Calculated properties

crystal, space group, method, result
Ru5V4Ta, P4/mmm, r²SCAN, mean Bader basin volume (Ta) 15.0 Å³; mean Bader basin volume (V) 9.1 Å³; mean Bader basin volume (Ru) 17.5 Å³
SnZnSbP, Cc, r²SCAN+rVV10, mean Bader basin volume (Zn) 16.5 Å³; mean Bader basin volume (Sn) 25.7 Å³; mean Bader basin volume (Sb) 35.7 Å³; mean Bader basin volume (P) 27.3 Å³
RhY3O, Cmcm, r²SCAN, mean Bader basin volume (Y) 17.3 Å³; mean Bader basin volume (Rh) 34.6 Å³; mean Bader basin volume (O) 14.3 Å³
meridianiite (MgSO4·11H2O), -, r²SCAN+rVV10, mean Bader basin volume (Mg) 4.6 Å³; mean Bader basin volume (H) 1.8 Å³; mean Bader basin volume (S) 3.6 Å³; mean Bader basin volume (O) 18.9 Å³
AlPdHf, P-62m, r²SCAN, mean Bader basin volume (Hf) 14.4 Å³; mean Bader basin volume (Pd) 26.9 Å³; mean Bader basin volume (Al) 10.6 Å³
ZnCuZrMg, F-43m, r²SCAN, mean Bader basin volume (Mg) 5.8 Å³; mean Bader basin volume (Zr) 16.2 Å³; mean Bader basin volume (Cu) 22.2 Å³; mean Bader basin volume (Zn) 22.5 Å³
In4AuPd5, P4/mmm, r²SCAN, mean Bader basin volume (Pd) 17.8 Å³; mean Bader basin volume (Au) 18.7 Å³; mean Bader basin volume (In) 16.0 Å³
AuZr2Mg, P4mm, r²SCAN, mean Bader basin volume (Mg) 9.3 Å³; mean Bader basin volume (Zr) 22.0 Å³; mean Bader basin volume (Au) 29.5 Å³